DFT results

## wurtzite InAs
PET-OMat-S (machine-learned potential) results
conventional cell volume: 118.8 Å³
number of formula units Z: 2

## La6CoTl2 (space group Amm2)
r²SCAN+rVV10 results
cell volume V (Z = 2): 552.1 Å³
volume per atom: 30.67 Å³

## GaAlP2 (space group R3m)
PBEsol results
conventional cell volume (hexagonal axes, 12 atoms): 243.5 Å³

## KYSiSe4 (space group P2_1)
HSE06 results
conventional cell volume (Z = 2): 400.0 Å³

## K2NaPO4 (space group I-4)
PBEsol results
cell volume (Z = 2): 247.7 Å³
volume per atom: 15.48 Å³

## WMoO6 (space group Amm2)
WC results
cell volume (16 atoms): 224.8 Å³
volume per atom: 14.05 Å³

## Ni2CuIn (space group I4/mmm)
SevenNet-0 (machine-learned potential) results
cell volume V (8 atoms): 106.0 Å³

## TiMoSe2Te2 (space group P3m1)
LDA results
unit cell volume (6 atoms): 134.0 Å³
volume per atom: 22.34 Å³

## Pd3Al (space group P4/mbm)
r2SCAN results
volume of the conventional unit cell: 116.6 Å³
number of formula units Z: 2

## Cs2Te (space group Fm-3m)
PBEsol results
volume of the unit cell: 677.2 Å³
number of atoms in the cell: 12
volume per atom: 56.43 Å³

## KHf20Ta6C24Se4 (space group P2/m)
r2SCAN results
unit cell volume (Z = 1): 751.3 Å³

## InCuO (space group Cmme)
LDA results
unit cell volume: 194.7 Å³
number of atoms in the cell: 12